Simulation summary

With r2SCAN, we obtain for ordered In$_{1.5}$Ga$_{0.5}$O$_3$ (R$\bar{3}$) a mean Bader basin volume (In) of 12.2 Å³, a mean Bader basin volume (Ga) of 7.0 Å³ and a mean Bader basin volume (O) of 13.1 Å³. With r2SCAN, we obtain for caesium arsenate (Pnma) a mean Bader basin volume (Cs) of 35.1 Å³, a mean Bader basin volume (As) of 8.0 Å³ and a mean Bader basin volume (O) of 18.1 Å³. Calculations on Cs1 Na5 Te3 (Cmcm) with r²SCAN+rVV10 yield a mean Bader basin volume (Cs) of 44.8 Å³, a mean Bader basin volume (Na) of 11.0 Å³ and a mean Bader basin volume (Te) of 66.9 Å³. Calculations on F8 Na6 V1 (Fm$\bar{3}$m) with r²SCAN+U yield a mean Bader basin volume (Na) of 8.0 Å³, a mean Bader basin volume (V) of 10.1 Å³ and a mean Bader basin volume (F) of 16.6 Å³. Calculations on Ag5 Au4 Zn1 (P$\bar{1}$) with r2SCAN yield a mean Bader basin volume (Ag) of 16.1 Å³, a mean Bader basin volume (Au) of 19.3 Å³ and a mean Bader basin volume (Zn) of 12.6 Å³. Calculations on Cs3Tl2Te4 (C2/c) with r²SCAN+rVV10 yield a mean Bader basin volume (Cs) of 41.9 Å³, a mean Bader basin volume (Tl) of 30.3 Å³ and a mean Bader basin volume (Te) of 55.2 Å³. Calculations on Al12 Ca1 Pt6 (R$\bar{3}$m) with r2SCAN yield a mean Bader basin volume (Ca) of 15.8 Å³, a mean Bader basin volume (Pt) of 34.3 Å³ and a mean Bader basin volume (Al) of 8.4 Å³. Calculations on Cl3 Sr1 Tl1 (Cmcm) with r²SCAN+rVV10 yield a mean Bader basin volume (Tl) of 30.9 Å³, a mean Bader basin volume (Sr) of 18.5 Å³ and a mean Bader basin volume (Cl) of 33.9 Å³.